Q: What does hybrid DFT (HSE06) give for K6TlBr8 (P-31m)?
A: The calculated band gap is 0.8 eV.

Task: estimate the DFT-PBEsol result for CdB2GeO6 (R-3).
Answer: lowest optical phonon at the zone centre (negative if imaginary) 140.9 cm⁻¹, mean electronic relative permittivity 3.697, long-wavelength refractive index (mean over directions) 1.923 and birefringence (extraordinary less ordinary index) -0.139

Q: What does DFT (r2SCAN) give for Dy3Al4 (P-4m2)?
A: The density is 5.88 g/cm³, the energy above competing phases is 209 meV/atom and the states at Fermi level is 0.68 per eV per atom.

Task: estimate the r2SCAN+U+rVV10 result for Cs5FeO4 (P21/c).
Answer: hole mass (along [10−1]) 27 m_e and hole mass (at 26° from [101]) 28 m_e